compound  symmetry  method  result
monoclinic TiPd$_3$Zn  #15  r2SCAN  number of 3d electrons per titanium atom in filled states 2.8; band center ε_3d − E$_F$ of occupied Ti states -2.32 eV; number of 4d electrons per palladium atom in filled states 9.3; band center ε_4d − E$_F$ of occupied Pd states -3.33 eV; number of 3d electrons per zinc atom in filled states 10; band center ε_3d − E$_F$ of occupied Zn states -7.26 eV
FeAlAm3S7  P63  r2SCAN  number of 3p electrons per sulfur atom in filled states 4.6; band center ε_3p − E$_F$ of occupied S states -2.94 eV
monoclinic Ag$_2$IF·H$_2$O  #4  r2SCAN+rVV10  number of 5p electrons per iodine atom in filled states 5.3; normalized first moment of the occupied I 5p projected density of states about the VBM -2.56 eV; number of 2p electrons per fluorine atom in filled states 5.7; normalized first moment of the occupied F 2p projected density of states about the VBM -3.68 eV
MoCrMnGa  F-43m  r2SCAN  number of 4s electrons per gallium atom in filled states 1.1; band center ε_4s − E$_F$ of occupied Ga states -7.68 eV; number of 4p electrons per gallium atom in filled states 2.7; band center ε_4p − E$_F$ of occupied Ga states -3.43 eV
cubic Sc$_{11}$Ir$_4$  #225  r2SCAN  number of 3d electrons per scandium atom in filled states 1.9; band center ε_3d − E$_F$ of occupied Sc states -1.85 eV; number of 5d electrons per iridium atom in filled states 8.1; band center ε_5d − E$_F$ of occupied Ir states -3.00 eV
monoclinic Sr$_2$Ni$_3$Zn$_2$  #12  r2SCAN  number of 3d electrons per nickel atom in filled states 9.1; band center ε_3d − E$_F$ of occupied Ni states -1.65 eV; number of 3d electrons per zinc atom in filled states 10; band center ε_3d − E$_F$ of occupied Zn states -7.40 eV
orthorhombic In$_2$TiO$_3$  #62  r2SCAN+U  number of 2p electrons per oxygen atom in filled states 4.9; normalized first moment of the occupied O 2p projected density of states about the VBM -4.38 eV
cubic TiPdCuZn  #216  r2SCAN  number of 3d electrons per zinc atom in filled states 10; band center ε_3d − E$_F$ of occupied Zn states -7.30 eV
monoclinic La$_5$Ni$_2$  #15  r2SCAN  number of 5d electrons per lanthanum atom in filled states 2.3; band center ε_5d − E$_F$ of occupied La states -1.38 eV; number of 4f electrons per lanthanum atom in filled states 0.1; band center ε_4f − E$_F$ of occupied La states -1.26 eV; number of 3d electrons per nickel atom in filled states 8.8; band center ε_3d − E$_F$ of occupied Ni states -2.10 eV
hexagonal ScZrNi$_4$In$_2$  #187  r2SCAN  number of 3d electrons per scandium atom in filled states 1.9; band center ε_3d − E$_F$ of occupied Sc states -1.96 eV; number of 4d electrons per zirconium atom in filled states 3.1; band center ε_4d − E$_F$ of occupied Zr states -2.30 eV; number of 3d electrons per nickel atom in filled states 8.9; band center ε_3d − E$_F$ of occupied Ni states -1.79 eV
cubic Mn$_2$Co$_{21}$B$_6$  #225  r2SCAN  number of 3d electrons per manganese atom in filled states 5.7; band center ε_3d − E$_F$ of occupied Mn states -2.28 eV; number of 3d electrons per cobalt atom in filled states 7.8; band center ε_3d − E$_F$ of occupied Co states -2.58 eV; number of 2p electrons per boron atom in filled states 2.9; band center ε_2p − E$_F$ of occupied B states -4.78 eV
trigonal NiSeS  #156  r2SCAN+rVV10  number of 3d electrons per nickel atom in filled states 8.5; band center ε_3d − E$_F$ of occupied Ni states -3.05 eV; number of 4p electrons per selenium atom in filled states 4.2; band center ε_4p − E$_F$ of occupied Se states -3.94 eV; number of 3p electrons per sulfur atom in filled states 4.5; band center ε_3p − E$_F$ of occupied S states -3.96 eV
monoclinic Ba$_3$Au$_4$Ga$_2$  #12  r2SCAN  number of 4p electrons per gallium atom in filled states 2.7; band center ε_4p − E$_F$ of occupied Ga states -2.23 eV
rhombohedral Zr$_3$Fe$_5$Co$_3$Al  #160  r2SCAN  number of 3p electrons per aluminum atom in filled states 2.6; band center ε_3p − E$_F$ of occupied Al states -3.32 eV
monoclinic Y$_4$Co$_3$C$_5$  #12  r2SCAN  number of 4d electrons per yttrium atom in filled states 2.0; band center ε_4d − E$_F$ of occupied Y states -2.87 eV; number of 3d electrons per cobalt atom in filled states 7.7; band center ε_3d − E$_F$ of occupied Co states -2.05 eV; number of 2p electrons per carbon atom in filled states 3.3; band center ε_2p − E$_F$ of occupied C states -4.83 eV
tetragonal Ge$_3$O$_4$  #135  r2SCAN  number of 4s electrons per germanium atom in filled states 1.3; normalized first moment of the occupied Ge 4s projected density of states about the VBM -5.93 eV; number of 4p electrons per germanium atom in filled states 1.2; normalized first moment of the occupied Ge 4p projected density of states about the VBM -4.61 eV; number of 2p electrons per oxygen atom in filled states 5.0; normalized first moment of the occupied O 2p projected density of states about the VBM -4.80 eV
Ca3Ni4Si2  C2/m  r2SCAN  number of 3d electrons per nickel atom in filled states 9.0; band center ε_3d − E$_F$ of occupied Ni states -1.94 eV; number of 3p electrons per silicon atom in filled states 3.6; band center ε_3p − E$_F$ of occupied Si states -3.37 eV
orthorhombic Sc$_2$HfPt$_3$  #71  r2SCAN  number of 3d electrons per scandium atom in filled states 1.7; band center ε_3d − E$_F$ of occupied Sc states -2.35 eV; number of 5d electrons per hafnium atom in filled states 3.0; band center ε_5d − E$_F$ of occupied Hf states -3.53 eV; number of 5d electrons per platinum atom in filled states 8.9; band center ε_5d − E$_F$ of occupied Pt states -3.82 eV
Cu3Co4ZrO12  Immm  r2SCAN+U  number of 2p electrons per oxygen atom in filled states 5.0; band center ε_2p − E$_F$ of occupied O states -4.27 eV
orthorhombic PuRhPdAu  #47  r2SCAN  number of 6d electrons per plutonium atom in filled states 2.6; band center ε_6d − E$_F$ of occupied Pu states -3.30 eV; number of 5f electrons per plutonium atom in filled states 5.2; band center ε_5f − E$_F$ of occupied Pu states -1.33 eV; number of 4d electrons per rhodium atom in filled states 8.3; band center ε_4d − E$_F$ of occupied Rh states -2.10 eV
monoclinic C$_4$H$_{14}$N$_2$O$_{11}$S$_2$U  #15  r2SCAN+rVV10  number of 2p electrons per nitrogen atom in filled states 3.6; normalized first moment of the occupied N 2p projected density of states about the VBM -6.71 eV; number of 1s electrons per hydrogen atom in filled states 0.6; normalized first moment of the occupied H 1s projected density of states about the VBM -5.48 eV; number of 6d electrons per uranium atom in filled states 1.7; normalized first moment of the occupied U 6d projected density of states about the VBM -3.67 eV
trigonal KInZrF$_6$  #163  r2SCAN  number of 3p electrons per potassium atom in filled states 6.0; normalized first moment of the occupied K 3p projected density of states about the VBM -11.91 eV; number of 5s electrons per indium atom in filled states 1.9; normalized first moment of the occupied In 5s projected density of states about the VBM -0.97 eV; number of 5p electrons per indium atom in filled states 0.3; normalized first moment of the occupied In 5p projected density of states about the VBM -4.30 eV
K2Cr2O7  P-1  r2SCAN  number of 3p electrons per potassium atom in filled states 6.0; normalized first moment of the occupied K 3p projected density of states about the VBM -10.54 eV; number of 3d electrons per chromium atom in filled states 3.9; normalized first moment of the occupied Cr 3d projected density of states about the VBM -3.40 eV; number of 2p electrons per oxygen atom in filled states 4.7; normalized first moment of the occupied O 2p projected density of states about the VBM -1.89 eV
orthorhombic MnFeAlB$_2$  #38  r2SCAN  number of 2p electrons per boron atom in filled states 2.7; band center ε_2p − E$_F$ of occupied B states -5.83 eV